Formula  Space group  Case  Method  Remark  Result
Ca2Sr3Si2N6  C2/c, monoclinic  p-type conduction  HSE06 + spin-orbit coupling  -  maximum S²σ/τ at 300 K 7.0 ×10¹⁰ W/(m K² s); maximum S²σ/τ at 600 K 16 ×10¹⁰ W/(m K² s); maximum S²σ/τ at 900 K 21 ×10¹⁰ W/(m K² s)
ordered Ga0.7Al0.3  C2/m, monoclinic  -  r²SCAN  -  intraband plasma frequency 10.99 eV; rms Fermi velocity ⟨v_F²⟩^(1/2) 14.8 ×10⁵ m/s; interconnect figure of merit ρλ 6.34 ×10⁻¹⁶ Ω m²; minimum plasma frequency 10.24 eV; largest principal value of ωp 11.72 eV; electrical resistivity times electron mean free path (ρ·λ) for transport along the best axis 5.71 ×10⁻¹⁶ Ω m²
PuIn3Sc2Te6  C2/m, monoclinic  -  r2SCAN+rVV10  -  unsigned on-site spin magnetic moment (Pu, w/ SOC) 4.85 Bohr magnetons
Rb2Sn(IO3)6  R-3  at 300 K  r²SCAN  -  force from third-order IFCs as % of that from second-order IFCs at classical thermal displacements 16; percentage share of four-phonon interactions in the scattering of heat-conducting phonons 10; 100 × κC/(κP + κC) 25
NiGeF6  R-3, rhombohedral  -  r2SCAN+U  -  ρ 4.43 g/cc; energy relative to the most stable decomposition products -92 meV atom⁻¹
Hg2SiTe4  P1  -  TM  doubtful: it includes the strain energy of another functional's geometry  total energy with respect to the I-4-ordered phase 55.52 meV atom⁻¹
MnSb4S7  C2/m, monoclinic  -  r2SCAN+rVV10  -  energy above the ground-state hull 21 meV atom⁻¹; cohesive energy 3.44 eV/atom; ρ 4.49 g/cc; energy of formation including the spin-orbit interaction -0.420 eV/atom
Al6ZnAg3  P-3m1, trigonal  -  r²SCAN  -  density of states at the Fermi level 0.27 per eV per atom
Au9AgCr2  P4/mmm, tetragonal  -  r²SCAN  -  Cr–Au nearest-neighbor distance 2.87 angstrom; minimum Au–Au interatomic distance 2.88 angstrom; Ag–Au nearest-neighbor distance 2.90 angstrom
Pt2Pd6W  C2/m, monoclinic  -  r²SCAN  -  elastic tensor component C46 0.7 GPa
Cd2Na14O9  P-3, trigonal  sodium antisite on the cadmium site (Na_Cd)  HSE06  further charges may be stable  trap level Et − Ev (1−/0) 0.91 eV; trap depth Ec − Et (1−/0) 1.97 eV
L12 SnNi3  Pm-3m, cubic  -  r²SCAN  -  electric field gradient Vzz at Ni -3.99 ×10²¹ V/m²; η of the EFG at Ni 0.00; magnitude of e²qQ/h at the Ni site 15.6 MHz; maximum nickel nuclear quadrupole resonance (NQR) frequency 7.82 MHz; electric field gradient Vzz at Sn 0.00 ×10²¹ V/m²
AlZn2AgSe4  Pm, monoclinic  -  HSEsol  -  computed band gap Eg 1.01 eV
Heusler SnTiCo2  -  (100) surface plane, a half layer of Co termination above TiSn  r²SCAN  -  work function Φ 3.99 eV
AlAg2SbTe4  I-4, tetragonal  -  r²SCAN  signs depend on the cell's orientation  frequency-doubling coefficient d14 -104 pm/V; frequency-doubling coefficient d31 44.3 pm/V
rhombohedral SnSb2Te4 (0001)/pyrochlore lanthanum zirconate (110)  -  -  r2SCAN+rVV10  -  W_sep 0.26 J m-2; minimum interfacial distance 3.21 angstrom; interfacial dipole energy 0.03 eV